First-principles data

According to LDA, Y$_4$Sc$_2$In$_2$SN$_7$ (Cm, monoclinic) (dopants on nearby sites) (remark: doubtful: it includes the strain energy of another functional's geometry) has an energy change ΔE on forming the pair from isolated defects of -0.617 eV.